Calculated properties

PET-OMAD-S (machine-learned potential) gives CaMg5N2Bi2 (I4/mmm) an average linear thermal expansion coefficient at 300 K of 16.98 ppm/°C, a Grüneisen γ(300 K) of 1.773, a heat capacity at 300 K under constant pressure of 228.0 J/(mol K) and an entropy at 298.15 K of 281.9 J/(mol K).